1. La3Mn2N3P2 (space group I4/mmm): DFT-PBEsol (remark: another spin order may be lower) total magnetic moment 2.85 μB/formula unit
2. rhombohedral CaCuO6RuSr (space group R3, rhombohedral): PBEsol+SOC (remark: another spin order may be lower) total magnetic moment 0.99 μB/formula unit
3. rhombohedral CoO3Sn (space group R32, rhombohedral): rSCAN (remark: another spin order may be lower) total magnetic moment 3.0 μB per formula unit
4. trigonal CaH2MgN2 (space group P3m1, trigonal): DFT-r2SCAN net magnetic moment 0.00 μB per formula unit
5. CaNi(SeO4)2 (space group R-3): r2SCAN+U magnetic moment 2.00 μB/formula unit
6. tetragonal CuO6V2 (space group I4122, tetragonal): r2SCAN+U magnetic moment 1.00 μB/formula unit
7. Pb2GaSbO6 (space group R3): r2SCAN+rVV10 magnetic moment per formula unit 0.00 μB
8. tetragonal CoFe5Rh2 (space group I4/mmm, tetragonal): HISS total magnetic moment per formula unit 19.27 μB
9. CuGaTi2O6 (space group P4/mmm): PBEsol+U net magnetic moment 0.22 μB per formula unit
10. chalcopyrite MgSiAs2 (space group I-42d): r2SCAN+rVV10 magnetic moment 0.00 μB/formula unit
11. wüstite (FeO): PBEsol+SOC (remark: other calculations of this phase find no net moment) magnetic moment per formula unit 4.00 μB
12. monoclinic AlAsBe2GaSbTe2 (space group P21, monoclinic): r2SCAN+rVV10 net moment m per formula unit 0.00 μB